Crystal; Space group; Theory; Result
Ba3Au2Hg2As4; P-3m1, no. 164; DFT-r2SCAN; "volume of the unit cell (11 atoms) 305.0 Å³; volume per atom 27.73 Å³"
TiMo3S4Se4; Pmm2; DFT (LDA); "cell volume 220.6 Å³; number of atoms in the cell 12"